DFT results

Y2SeS2 (Immm)
functional: AMSET without the carriers' screening of phonons (r2SCAN's bands fitted to HSE06's, with spin-orbit coupling)
mobility of holes at 600 K by AMSET: 6 cm²/(V s)
peak power factor with holes at 600 K by AMSET: 5.2 μW/(cm K²)
Seebeck coefficient with 10¹⁹ holes per cm³ at 600 K by AMSET: 427 μV/K
peak figure of merit with holes at 600 K for an assumed lattice: 0.27
mobility of holes at 600 K by AMSET along the second-best axis: 6 cm²/(V s)
rate at which polar phonons scatter holes in the pure crystal at 600 K: 332.7 per ps